Simulation summary

Within r2SCAN+rVV10, CoO-terminated PtCoO<sub>2</sub>(01−11) with a CuPd(110) overlayer is found to have an ideal work of separation (W<sub>sep</sub>) of 2.58 J/m2, a W<sub>adh</sub> (upper limit 2 × metal surface energy) of 2.58 J/m2, a Young–Dupré contact angle of 71 ° and a separation between the metal and substrate slabs of 1.40 Å.